crystal, symmetry, theory, valence-band separation E_v1 − E_v2 [eV]
BaSr7Ti8O24, Pm-3m, r2SCAN, 0.00